| Crystal | Space group | Theory | Density of electronic states at εF [per eV per atom] |
|---|---|---|---|
| Sc12Co6Te | Im-3 | r2SCAN | 0.58 |
| CrNi6Zn | P4/mmm | r2SCAN | 0.90 |
| Ni2IrPd | R-3m | r2SCAN | 0.78 |
| Sc3MgIn2 | C2/m | r2SCAN | 0.69 |
| Rh2Bi3 | P63/mmc | r2SCAN | 0.55 |
| Sr2Eu2SbAsO | I4mm | r2SCAN+rVV10 | 0.075 |
| G-phase Mg6Ni16Si7 | - | r2SCAN | 0.58 |
| ScRu2Sn | Fm-3m | r2SCAN | 0.90 |
| SrAgZn3 | Cmcm | r2SCAN | 0.55 |
| ZrRhP | Pnma | r2SCAN | 0.077 |
| Y7AuSe5 | Cmcm | r2SCAN+rVV10 | 0.53 |
| Sr2MgCu3Ge4 | P-4m2 | r2SCAN | 0.39 |
| ScAuSn | P63mc | r2SCAN | 0.15 |
| ScCd3 | P63/mmc | r2SCAN | 0.56 |
| Ti3Ta2Al3 | Immm | r2SCAN | 0.70 |
| Ti3Zn | Pmmn | r2SCAN | 0.65 |
| AgMnIn4S8 | R3m | r2SCAN | 0.20 |
| Pt3AuAs8 | R-3 | r2SCAN | 0.33 |
| Sc6Rh5Ge | Immm | r2SCAN | 0.37 |
| CaPt3Si | I4mm | r2SCAN | 0.21 |
| La2NiIr | P21/m | r2SCAN | 0.55 |
| Ba3Al | Cmcm | r2SCAN | 0.70 |
| Y4SiAs2S | P2/m | r2SCAN | 0.12 |
| Sm3Pt7Sb4 | C2/m | r2SCAN | 0.44 |